AuRhSnSe3 in Cmcm by r2SCAN meta-GGA → 5d-projected electron count per Au site in the occupied bands 9.6, DOS-weighted average of E − EF over occupied Au 5d states -4.26 eV, 4d-projected electron count per Rh site in the occupied bands 8.0, DOS-weighted average of E − EF over occupied Rh 4d states -2.70 eV, 5s-projected electron count per Sn site in the occupied bands 1.6, DOS-weighted average of E − EF over occupied Sn 5s states -6.81 eV
chalcopyrite magnesium germanium arsenide by r2SCAN meta-GGA → sum of the 0 K compliance matrix elements S11 and S12 13.9 1/TPa, elastic compliance constant s13 at T = 0 K -9.01 1/TPa, elastic compliance constant s33 at T = 0 K 25.4 1/TPa
layered hexagonal MgMoN2, T = 300 K by r2SCAN meta-GGA → cubic force at classical thermal amplitudes (% of harmonic) 9, four-phonon percentage of the total scattering rate of heat-carrying phonons 2, coherences' conductivity κC as a percentage of total lattice thermal conductivity 0.00
CuPt-ordered InAs0.5P0.5, substitutional iron on the indium site (FeIn), site 3a: 0 0 0.5 by r2SCAN+rVV10 with HSE06 band edges → zero-phonon line (ZPL) for hole capture at q = -1 0.64 eV, reorganisation energy λ for hole capture by a centre of charge -1 0.07 eV, PL band maximum ħω_max for radiative capture of a VBM hole in charge state -1 0.57 eV, luminescence band width at 300 K for capture of a hole by the defect with charge -1 0.15 eV
C2H9Cl2NNiO4 in P21 by r2SCAN+U+rVV10 → effective hole mass along the ab-plane normal 3.1 m_0, hole effective mass along b 4.7 m_0, mh* along a 14 m_0
Sc2AgAu2Zn3 in P-4m2 by r2SCAN meta-GGA → ρλ along the worst axis 13.5 ×10⁻¹⁶ Ω m²
Sc3PdGa3 in C2/m by r2SCAN meta-GGA → formation energy from the elements -0.76 eV per atom
Ba3NiO4 in R-3c, (0001)-plane biaxial strain: +1% by PET-OMat-S (machine-learned potential) → V/N 19.4 A^3/atom
VTiSiC3 in P3m1 by HISS (remark: without LO-TO splitting) → maximum zone-center phonon frequency (no LO-TO splitting) 835 cm-1
VPd in Pmma by MACE-MPA-0 (machine-learned potential) → lowest q = 0 optical phonon frequency ν_opt (minus sign if imaginary) 66.66 cm-1
CaSe in R3m by evGW0@r2SCAN → calculated band gap Eg 4.04 eV; vs measured: CaSe (NaCl structure, Fm-3m): band gap 3.85 eV (2 K, indirect, X-Gamma)
wurtzite magnesium telluride, substitutional arsenic on the magnesium site (AsMg), 1 in every 18 substituted by EV93 → total spin magnetic moment of the cell 0.993 μ_B, highest spin moment of any atom 0.338 μ_B
BaPb2O3 in Immm by GGA-PBEsol (remark: doubtful) → mean high-frequency relative permittivity 8.768, static refractive index n(0) averaged over directions 2.961
Al3PSb2 in I-4m2 by GGA-PBEsol → lowest q = 0 optical phonon frequency ν_opt (minus sign if imaginary) 57.76 cm-1, average κL at 300 K 22.71 W m⁻¹ K⁻¹, lattice thermal conductivity perpendicular to the c axis at 300 K 25.14 W m⁻¹ K⁻¹, isotropic average of the lattice thermal conductivity tensor at 300 K in the absence of isotopic disorder 23.01 W m⁻¹ K⁻¹
a-Si0.55B0.45O0.71N0.71 by r2SCAN+rVV10 (remark: a learned potential made the glass; the cells have voids) → high-frequency dielectric constant ε∞ 2.93, static dielectric constant 5.26
BaPt2In2 in C2/c by r2SCAN meta-GGA → ρλ along the worst axis 27.4 ×10⁻¹⁶ Ω m²